Simulation summary

Formula  Space group  System  Functional  Remark  Computed band gap [eV]
Au$_3$SbSr$_4$  No. 139  +2% equibiaxial strain in (001), other strain components zero  r²SCAN  -  0.00
CuMgZn$_2$  No. 65  at the lattice parameters of MgAgZn$_2$  HSE06  -  0.00
CoMnNi$_3$Pt$_4$  No. 44  +2% biaxial strain parallel to (001)  HSE06  -  0.00
RbCa2Cl5  Immm  -  WC  -  4.74
C$_3$Mn$_4$Mo$_2$Zn$_3$  No. 15  -  r²SCAN  -  0.00
Au$_2$Ni$_2$Y$_5$  No. 64  -  r²SCAN  -  0.00
B$_8$Ce$_{15}$N$_{25}$  No. 167  -  HSE06+D3  -  0.52
CuF$_5$In  No. 15  -  HSE06  -  4.85
Na$_2$CoCl$_4$ (sodium tetrachlorocobaltate)  No. 62  -  r2SCAN+U  -  3.68
C$_8$H$_9$I$_3$O$_2$Te  No. 2  -  r2SCAN+rVV10  -  1.72
ordered Cs$_{1.5}$Rb$_{0.5}$Te  No. 115  -  HSE06  -  2.56
NiSe (nickel selenide)  No. 225  -  HSE06  doubtful: a missing or small moment may come from starting with too little spin, or none  0.00
PtS2Cl2  C2/m  +2.4% uniaxial strain along [010], other dimensions held  DD-PBE0  -  1.00
LaUS3  Pnma  -  HSE06  -  0.00
BaF$_7$MgSb  No. 14  -  HSE06  -  6.18
LaSc$_3$Te$_6$  No. 11  -  r2SCAN+rVV10  -  0.22